DFT results

* tetragonal PtInGe in P4/nmm: r2SCAN modulus of rigidity 29.0 GPa, Young's modulus (Y) 80.2 GPa, Poisson's ratio ν 0.38, theoretical density 10.6 g/cm3, bulk modulus B 116 GPa, universal elastic anisotropy (A_U) 0.06
* orthorhombic GeSe in Pnnm: r2SCAN+D4 modulus of rigidity 20 GPa, Young's modulus (Y) 46 GPa